r2SCAN meta-GGA predicts that trigonal N2 Sc3 Sn2 Zr1 [P3m1] has a bulk modulus B_0 of 123 GPa.

SevenNet-l3i5 (machine-learned potential) gives monoclinic Al11 Cu1 [C2/m] a bulk modulus B_0 of 74 GPa.